Calculated properties

Calculations on Au2(Se6)(AsF6)2 (space group P-1) with r²SCAN+rVV10 yield a stiffness matrix element C45 of -5.9 GPa, a stiffness matrix element C46 of 1.0 GPa and a stiffness matrix element C56 of 3.0 GPa.
Calculations on Y6GeP2Se3 (space group C2/m) with DFT (r2SCAN) yield a stiffness matrix element C44 of 80.0 GPa, a stiffness matrix element C55 of 47.7 GPa, a stiffness matrix element C66 of 43.6 GPa, a stiffness matrix element C15 of 18.2 GPa, a stiffness matrix element C25 of -8.6 GPa and a stiffness matrix element C35 of -5.7 GPa.
With r²SCAN+rVV10, we obtain for HfZrS4 (space group C2/m) a stiffness matrix element C44 of 56.4 GPa, a stiffness matrix element C55 of 8.8 GPa, a stiffness matrix element C66 of 5.5 GPa, a stiffness matrix element C15 of 1.9 GPa, a stiffness matrix element C25 of -2.0 GPa and a stiffness matrix element C35 of -21.6 GPa.
With r²SCAN+rVV10, we obtain for KBa4Sb3O (space group I4/mcm) a stiffness matrix element C11 of 56.7 GPa, a stiffness matrix element C12 of 12.4 GPa, a stiffness matrix element C13 of 18.3 GPa, a stiffness matrix element C33 of 51.9 GPa, a stiffness matrix element C44 of 20.6 GPa and a stiffness matrix element C66 of 16.7 GPa.
With DFT (r2SCAN), we obtain for InAlN2 (space group Pna2_1) a stiffness matrix element C11 of 298 GPa, a stiffness matrix element C12 of 126 GPa, a stiffness matrix element C13 of 94.3 GPa, a stiffness matrix element C22 of 297 GPa, a stiffness matrix element C23 of 103 GPa and a stiffness matrix element C33 of 323 GPa.
Calculations on SrMg2Zn9 (space group R-3m) with DFT (r2SCAN) yield a stiffness matrix element C11 of 121 GPa, a stiffness matrix element C12 of 47.1 GPa, a stiffness matrix element C13 of 36.7 GPa, a stiffness matrix element C33 of 150 GPa, a stiffness matrix element C44 of 37.7 GPa and a stiffness matrix element C14 of 10.6 GPa.
With DFT (r2SCAN), we obtain for Y3Rh7P2 (space group Cmmm) a stiffness matrix element C11 of 247 GPa, a stiffness matrix element C12 of 150 GPa, a stiffness matrix element C13 of 120 GPa, a stiffness matrix element C22 of 250 GPa, a stiffness matrix element C23 of 130 GPa and a stiffness matrix element C33 of 223 GPa.
With DFT (r2SCAN), we obtain for Sr6CdZr(BO3)6 (space group R-3) a stiffness matrix element C11 of 118 GPa, a stiffness matrix element C12 of 42.1 GPa, a stiffness matrix element C13 of 54.4 GPa, a stiffness matrix element C33 of 168 GPa, a stiffness matrix element C44 of 46.4 GPa and a stiffness matrix element C14 of -1.8 GPa.